Computed values

YNiRhGa2 [I-4m2]; DFT-r2SCAN; width of the hyperbolic region: 0.00 eV; mean imaginary part of the interband dielectric function from 800 to 2500 nm: 33
Zr2TaSi(100) [P42/n]; DFT-r2SCAN; vacuum work function: 3.48 eV
KYMnSe3 [Cmcm]; r2SCAN+rVV10; formation energy relative to the convex hull: 24 meV atom⁻¹; cohesive energy per atom: 4.46 eV/atom; calculated density: 4.26 g/cm^3
Na2CdCl2Br2 [I4/mmm]; WC; average volume per atom: 29.0 Å³/atom
C40H24CuN6O6 [P-1]; r2SCAN+rVV10; VBM offset between the two spin channels: 0.08 eV; E_CBM(opposite spin) − E_CBM: 0.69 eV
GdNiSi [I41md]; HISS; magnetic moment per atom: 2.40 μB/atom
Pb7SSe5Te [R3m]; PET-OMat-S (machine-learned potential); lowest zone-centre optic mode frequency (negative when imaginary): 18.14 cm⁻¹
Ba3Ag4Zn2 [C2/m]; DFT-r2SCAN; optical absorption per unit volume of a small spherical particle in water between 400 and 700 nm: 35 μm²/μm³; optical absorption per unit volume of a small spherical particle in water between 700 and 1350 nm: 6.9 μm²/μm³
Ca2BeSi2O7 [P-421m]; DFT-HSE06; calculated bandgap: 6.89 eV
Pt2S3 [R-3m], holes; HSE06+SOC; Seebeck coefficient α for a doping density of 1e+18/cm³ at 600 K: 10 μV/K; Seebeck coefficient α for a doping density of 1e+19/cm³ at 600 K: 10 μV/K; Seebeck coefficient α for a doping density of 1e+20/cm³ at 600 K: 10 μV/K
SrWN3 [P1]; DFT-r2SCAN; maximum Pockels coefficient r_max: 13.5 pm/V; maximum electro-optic figure of merit n³r: 293 pm/V; max. EO figure of merit n³r/εr (εr parallel to the field): 17.7 pm/V
B8 beryllium telluride; DFT-r2SCAN; Te 5s PDOS at EF (states/eV/Te atom): 0.001; Te 5p PDOS at EF (states/eV/Te atom): 0.13